CaPbLu2O5 [P21/m]
functional: DFT (r2SCAN)
crystal density: 8.58 g/cm3
atomisation energy per atom: 6.14 eV atom⁻¹

GaAs(110), 12.2-Å-thick slab
functional: DFT (PBE)
theoretical E_g: 0.9 eV
measured: bulk GaAs (sphalerite, F-43m): band gap 1.42 eV (298 K)

YCu3Ga4O12 [C2/m]
functional: DFT (r2SCAN)
theoretical E_g: 1.1 eV

Ga2SeS2 [Imm2]
functional: r2SCAN+D4
ΔE_f: -0.8 eV atom⁻¹

Mg3MnTe4 [Pnma]
functional: r2SCAN+rVV10
crystal density: 3.99 g/cm3
atomisation energy per atom: 3.25 eV atom⁻¹

1T-TiSe2 [P-3m1], two-dimensional crystal, 5-layer slab
functional: DFT (LDA)
energy of cleavage: 0.3 J/m²

Heusler Co2MnSb
functional: DFT (r2SCAN)
mean atomic volume: 13 A^3/atom

naquite (FeSi)
functional: DFT (r2SCAN)
remark: the magnetic order is undecided
site magnetic moment (max.): 1.20 Bohr magnetons
absolute spin polarisation at the Fermi level: 82 %